DFT results

Crystal, Symmetry, Functional, Conduction-band effective mass at 3° from [011] [m0], me* at 3° from the (100) plane normal [m0], Conduction-band effective mass at 8° from [01−1] [m0]
In2TaBr8, "P-1, #2", r²SCAN+rVV10, 0.14, 2.0, 7.2